{"compound": "Ti2CuAl", "space_group": "Pmmm", "method": "optB88-vdW", "formation enthalpy [eV/atom]": -0.2}
{"compound": "TaZrSc2N5", "space_group": "P1", "system": "no spin", "method": "r2SCAN", "formation enthalpy [eV/atom]": -1.8}
{"compound": "Ni2CdF6", "space_group": "P4_2/mnm", "method": "r2SCAN+U", "mh (∥ ab) [m0]": 7.3, "hole mass parallel to the c-axis [m0]": 2.8}
{"compound": "HfRbF5", "space_group": "Cmce", "system": "barium at the rubidium position, in the growth that favours it most", "method": "r2SCAN with HSE06 band edges", "remark": "further charges may be stable", "formation energy for EF in the middle of the band gap [eV]": -1.68}
{"compound": "ordered Mg0.6Hg0.4Se", "space_group": "I-4m2", "method": "MS1", "CBM effective mass [m0]": 0.14}
{"compound": "Cd2MgSe3", "space_group": "Imm2", "method": "DD-RSH-CAM with spin-orbit coupling", "calculated band gap Eg [eV]": 2.6}
{"compound": "SnPd2", "space_group": "P6_3/mmc", "system": "119Sn nuclear gamma resonance (NGR) spectrum", "method": "r2SCAN", "Sn isomer shift relative to CaSnO3 or SnO2 [mm/s]": 1.55, "quadrupolar splitting for Sn [mm/s]": -1.06, "Sn-site Vzz [×10²¹ V/m²]": 12.7, "asymmetry parameter η of the Sn EFG tensor": 0.00}
{"compound": "Mg9N2Te6", "space_group": "Fm-3m", "method": "r2SCAN+rVV10", "magnetization M [μ_B/atom]": 0.0}